Calculated properties

compound	space group	functional	remark	result
SrFeB₃O₇	Cmme	PBE+U	-	volume of the unit cell (48 atoms) 455.5 Å³
RbNi₁₂CuZn₉Sb₂	Pmm2	DFT (r2SCAN)	-	volume of the unit cell (Z = 1) 353.0 Å³
ZnBe₃O₄	I-42m	DFT (r2SCAN)	-	volume of the unit cell (16 atoms) 126.7 Å³; volume per atom 7.920 Å³
PdAgO2	Pmmm	hybrid DFT (HSE06)	-	volume of the unit cell (4 atoms) 54.32 Å³
Ta₄Al₃GaB₄	Cm	DFT (PBEsol)	doubtful: it relaxed to a cell whose proportions differ from the given one's by over 8%	volume of the unit cell 296.5 Å³; number of formula units Z 2
K₂NaCuF₆ elpasolite	-	MS1	-	volume of the unit cell 564.6 Å³; number of formula units Z 4; volume per atom 14.11 Å³
Sn2Ge2Se3Te	Pm	rev-vdW-DF2	-	volume of the unit cell 215.9 Å³; number of formula units Z 1
TiAg₂Al₅	Pmma	DFT (r2SCAN)	-	volume of the unit cell 256.0 Å³; number of formula units Z 2